{"compound": "Ir₂P₃N", "space_group": "P2₁", "method": "SG4", "V/N [Å³ per atom]": 13.6}
{"compound": "BaSr₃SnGe₃", "space_group": "Pmm2", "method": "HSE06", "V/N [Å³ per atom]": 31.7}
{"compound": "YSc₃Au₂", "space_group": "Pmc2₁", "method": "r2SCAN", "V/N [Å³ per atom]": 22.5}
{"compound": "NbRuPt₂", "space_group": "P4/mmm", "method": "r2SCAN", "V/N [Å³ per atom]": 15.1}
{"compound": "Ta₄NbWC₃", "space_group": "P3m1", "method": "LDA", "V/N [Å³ per atom]": 13.3}
{"compound": "Y₂MgIn", "space_group": "P4/mmm", "method": "r2SCAN", "V/N [Å³ per atom]": 26.8}
{"compound": "Al2Te2Se", "space_group": "Cmc21", "method": "r²SCAN+rVV10", "V/N [Å³ per atom]": 29.9}
{"compound": "C₁₉H₁₄N₂O₂", "space_group": "P1̄", "method": "r²SCAN+rVV10", "V/N [Å³ per atom]": 9.9}